formula  symmetry  system  theory  remark  result
rutile SnO2  P42/mnm  at 300 K  DFT (r2SCAN)  -  median mean free path of heat carriers 80 nm; median group velocity vg of the heat carriers 3.7 km/s; median phonon lifetime (heat-carrying modes) 19 ps
HTB-FeF3  Cmcm  -  r2SCAN+U  -  spin polarisation of the current along its most favourable direction 0.00 %; maximum altermagnetic splitting ΔE_max 0.00 eV; mean altermagnetic band splitting 0.000 eV; energy of the lowest non-altermagnetic order relative to the lowest altermagnetic order -0.1 meV per magnetic atom
ferroelectric orthorhombic zirconium(IV) oxide  -  Mg-on-Zr substitution (MgZr)  r2SCAN, against HSE06's band edges  -  EA − EV 1.29 eV; ionisation energy of the defect's deepest level with respect to the closer band edge 1.29 eV; defect emission peak energy 0.45 eV; defect capture barrier Eb (classical) 0.01 eV
CoScP  No. 62  (010)-oriented surface, film thickness 9.3 Å  DFT-PBEsol  -  calculated band gap 0.00 eV
Cs2PbBr3Cl  Immm  -  hybrid DFT (HSE06)  -  calculated Eg^dir 2.90 eV; bandgap calculated with spin–orbit coupling (SOC) 2.06 eV; calculated smallest same-k valence-to-conduction gap with SOC 2.06 eV
In0.1875Al0.8125As/Al0.6875Ga0.3125As0.625Sb0.375 on GaAs(001)  -  -  HSE06 + spin-orbit coupling  -  Ec(second layer) - Ec(first layer) 0.0695 eV; Ev(first layer) - Ev(second layer) -0.669 eV; calculated band gap of the first layer 1.85 eV; calculated band gap of the second layer 1.25 eV
ScFeF₅  No. 14  -  r2SCAN+U  -  EFG Vzz (Fe) 13.2 ×10²¹ V/m²; asymmetry parameter of the electric field gradient at Fe 0.68; EFG Vzz (Sc) -1.18 ×10²¹ V/m²; asymmetry parameter of the electric field gradient at Sc 0.78; magnitude of the Sc quadrupole coupling constant 6.28 MHz; highest nuclear quadrupole resonance frequency of scandium 1.26 MHz
NiSiB₂O₆  No. 148  -  r2SCAN+U  without LO-TO splitting  highest-frequency Γ mode without LO–TO splitting 1269 cm-1